First-principles data

GGA-PBEsol gives Ag2SiS3 (Cmc21) a cell volume of 492.4 Å³, a number of atoms in the cell of 24 and a volume per atom of 20.52 Å³.

LAK predicts that OsBi2 (Pnnm) has a unit-cell volume (Z = 2) of 153.9 Å³ and a volume per atom of 25.65 Å³.

PET-MAD-S 1.6 (machine-learned potential) predicts that ilmenite cadmium metastannate (R3̄, rhombohedral) has a unit cell volume (hexagonal axes) of 390.2 Å³ and a number of formula units Z of 6.

r²SCAN predicts that BaCaZnAs2 (Cmc21) has a unit cell volume (20 atoms) of 534.3 Å³.

GGA-PBEsol gives Ca2Co2Cu (Immm) a unit cell volume (Z = 2) of 177.1 Å³.

r²SCAN gives Pt₂ZrGa (Fm3̄m, cubic) a unit cell volume (16 atoms) of 269.4 Å³ and a volume per atom of 16.84 Å³.

PET-OMAD-S (machine-learned potential) gives TaSiGe (P3₁12, trigonal) a unit cell volume of 135.5 Å³, a number of atoms in the cell of 9 and a volume per atom of 15.06 Å³.

r²SCAN gives Bi₄F₁₅ (R3̄c, rhombohedral) a unit-cell volume (hexagonal axes) of 1783 Å³ and a number of formula units Z of 6.

r²SCAN+U predicts that PtVO₄ (I4₁md, tetragonal) has a volume of the unit cell of 248.6 Å³ and a number of atoms in the cell of 24.

r²SCAN gives RbNaO (P4/nmm, tetragonal) a cell volume (Z = 2) of 106.6 Å³.

r²SCAN gives CaCoN (P42/mmc) a cell volume (Z = 2) of 89.34 Å³.

MACE-MPA-0 (machine-learned potential) gives Ta2Co (I4/mcm) a unit cell volume of 187.5 Å³ and a number of atoms in the cell of 12.